* rhombohedral Mg2Pt3O8 [R-3m, rhombohedral]: r²SCAN B/G 3.33, P-wave velocity V_P 4.95 km s⁻¹, transverse sound velocity 2.29 km s⁻¹, Debye-averaged speed of sound 2.58 km s⁻¹, Debye temperature θ_D 338 K, minimum lattice thermal conductivity κ_min 1.0 W m⁻¹ K⁻¹
* monoclinic AuF [P2_1/m, monoclinic]: r2SCAN+rVV10 B/G 2.39, P-wave velocity V_P 2.57 km s⁻¹, transverse sound velocity 1.33 km s⁻¹, Debye-averaged speed of sound 1.49 km s⁻¹, Debye temperature θ_D 181 K, minimum lattice thermal conductivity κ_min 0.49 W m⁻¹ K⁻¹
* cubic Ba2InRuO6 [Fm-3m, cubic]: r²SCAN B/G 1.80, P-wave velocity V_P 6.22 km s⁻¹, transverse sound velocity 3.51 km s⁻¹, Debye-averaged speed of sound 3.90 km s⁻¹, Debye temperature θ_D 484 K, minimum lattice thermal conductivity κ_min 1.3 W m⁻¹ K⁻¹
* rhombohedral BaCo3(CO3)4 [R3, rhombohedral]: r2SCAN+U B/G 2.59, P-wave velocity V_P 5.69 km s⁻¹, transverse sound velocity 2.87 km s⁻¹, Debye-averaged speed of sound 3.22 km s⁻¹, Debye temperature θ_D 431 K, minimum lattice thermal conductivity κ_min 1.3 W m⁻¹ K⁻¹
* monoclinic Ag5SeF2 [Cm, monoclinic]: r²SCAN (remark: metallic, and in good metals electrons carry most of the heat) B/G 6.22, P-wave velocity V_P 3.16 km s⁻¹, transverse sound velocity 1.15 km s⁻¹, Debye-averaged speed of sound 1.31 km s⁻¹, Debye temperature θ_D 151 K, minimum lattice thermal conductivity κ_min 0.46 W m⁻¹ K⁻¹
* monoclinic YAg3P2S8 [C2/c, monoclinic]: r²SCAN B/G 3.31, P-wave velocity V_P 3.79 km s⁻¹, transverse sound velocity 1.76 km s⁻¹, Debye-averaged speed of sound 1.98 km s⁻¹, Debye temperature θ_D 210 K, minimum lattice thermal conductivity κ_min 0.51 W m⁻¹ K⁻¹
* FePTe [P21/c]: r²SCAN B/G 1.15, P-wave velocity V_P 6.26 km s⁻¹, transverse sound velocity 3.97 km s⁻¹, Debye-averaged speed of sound 4.36 km s⁻¹, Debye temperature θ_D 510 K, minimum lattice thermal conductivity κ_min 1.2 W m⁻¹ K⁻¹
* CeV2Al20 [Fd-3m]: r²SCAN (remark: metallic, and in good metals electrons carry most of the heat) B/G 1.41, P-wave velocity V_P 7.57 km s⁻¹, transverse sound velocity 4.57 km s⁻¹, Debye-averaged speed of sound 5.06 km s⁻¹, Debye temperature θ_D 594 K, minimum lattice thermal conductivity κ_min 1.4 W m⁻¹ K⁻¹
* hexagonal Ti5NiSb3 [P6_3/mcm, hexagonal]: r²SCAN (remark: metallic, and in good metals electrons carry most of the heat) B/G 1.81, P-wave velocity V_P 5.64 km s⁻¹, transverse sound velocity 3.18 km s⁻¹, Debye-averaged speed of sound 3.54 km s⁻¹, Debye temperature θ_D 407 K, minimum lattice thermal conductivity κ_min 1.0 W m⁻¹ K⁻¹
* half-Heusler TaCoSn [F-43m, cubic]: r²SCAN B/G 1.88, P-wave velocity V_P 5.17 km s⁻¹, transverse sound velocity 2.88 km s⁻¹, Debye-averaged speed of sound 3.21 km s⁻¹, Debye temperature θ_D 370 K, minimum lattice thermal conductivity κ_min 0.91 W m⁻¹ K⁻¹
* Ca8AsP5 [I-4]: r²SCAN (remark: metallic, and in good metals electrons carry most of the heat) B/G 1.90, P-wave velocity V_P 5.70 km s⁻¹, transverse sound velocity 3.17 km s⁻¹, Debye-averaged speed of sound 3.53 km s⁻¹, Debye temperature θ_D 365 K, minimum lattice thermal conductivity κ_min 0.81 W m⁻¹ K⁻¹
* monoclinic Au2Ga [P2_1/m, monoclinic]: r²SCAN (remark: metallic, and in good metals electrons carry most of the heat) B/G 4.83, P-wave velocity V_P 3.13 km s⁻¹, transverse sound velocity 1.26 km s⁻¹, Debye-averaged speed of sound 1.43 km s⁻¹, Debye temperature θ_D 161 K, minimum lattice thermal conductivity κ_min 0.45 W m⁻¹ K⁻¹